DFT results

Crystal & Symmetry & measured & Theory & Result \\
\hline
zirconium oxide & Pnma & ZrO2 (phase not stated): refractive index 2.13, refractive index 2.19 & r2SCAN shifted to the HSE06 gap & refractive index at 589 nm (along a) 2.05; refractive index at 589 nm (along b) 2.14; refractive index at 589 nm (along c) 1.98 \\
CsCaCrCl6 & P312 & - & r2SCAN+U+rVV10 shifted to the HSE06 gap & refractive index at 589 nm (across c) 1.69; refractive index at 589 nm (along c) 1.68 \\
Ge2ON2 & Cmc21 & Ge2ON2 (phase not stated): refractive index 1.8 (film, GeO2 layer nitrided by long ammonia anneal) & r2SCAN shifted to the HSE06 gap & refractive index at 589 nm (along a) 2.03; refractive index at 589 nm (along b) 1.97; refractive index at 589 nm (along c) 1.94 \\
TlSrIO6 & P312 & - & r2SCAN shifted to the HSE06 gap & refractive index at 589 nm (across c) 1.95; refractive index at 589 nm (along c) 1.85 \\
LiPaN2 & I41/amd & - & r2SCAN shifted to the HSE06 gap + SOC & refractive index at 589 nm (across c) 2.73; refractive index at 589 nm (along c) 2.82 \\
Ra2H2Po & I4/mmm & - & r2SCAN+rVV10 shifted to the HSE06 gap & refractive index at 589 nm (across c) 2.54; refractive index at 589 nm (along c) 2.60 \\
CsSrTaO4 & P21/m & - & r2SCAN shifted to the HSE06 gap & refractive index at 589 nm (along b) 1.69; refractive index at 589 nm (nearly perpendicular to the ab plane) 1.70; refractive index at 589 nm (at 3° from a) 1.75 \\
Ag2BeSiO4 & Pca21 & - & r2SCAN shifted to the HSE06 gap & refractive index at 589 nm (along a) 1.99; refractive index at 589 nm (along b) 1.97; refractive index at 589 nm (along c) 1.99 \\
Rb2HgBrCl3 & Immm & - & r2SCAN+rVV10 shifted to the HSE06 gap & refractive index at 589 nm (along a) 1.84; refractive index at 589 nm (along b) 1.91; refractive index at 589 nm (along c) 1.81 \\
Fr2SnAt2Cl2 & I4/mmm & - & r2SCAN+rVV10 shifted to the HSE06 gap & refractive index at 589 nm (across c) 2.62; refractive index at 589 nm (along c) 2.45 \\
KUCl6 & C2 & - & r2SCAN+U shifted to the HSE06 gap & refractive index at 589 nm (perpendicular to the bc plane) 1.71; refractive index at 589 nm (along b) 1.71; refractive index at 589 nm (along c) 1.72 \\
TlAlGeS3 & P21/m & - & r2SCAN shifted to the HSE06 gap & refractive index at 589 nm (nearly perpendicular to the ab plane) 2.76; refractive index at 589 nm (at 9° from a) 3.58; refractive index at 589 nm (along b) 3.69 \\
Li4AlRh3O8 & R-3m & - & r2SCAN shifted to the HSE06 gap & refractive index at 589 nm (across c) 2.39; refractive index at 589 nm (along c) 2.13 \\
SrAmO4 & Pbcm & - & r2SCAN shifted to the HSE06 gap & refractive index at 589 nm (along a) 2.45; refractive index at 589 nm (along b) 2.72; refractive index at 589 nm (along c) 3.07 \\
C8H18BBr2NO2 & P-1 & - & r2SCAN+rVV10 shifted to the HSE06 gap & refractive index at 589 nm (at 51° from a) 1.61; refractive index at 589 nm (at 36° from b) 1.64; refractive index at 589 nm (at 40° from a) 1.65 \\
C3H10NBr & P21/m & - & r2SCAN+rVV10 shifted to the HSE06 gap & refractive index at 589 nm (at 33° from c) 1.65; refractive index at 589 nm (along b) 1.65; refractive index at 589 nm (at 47° from a) 1.69 \\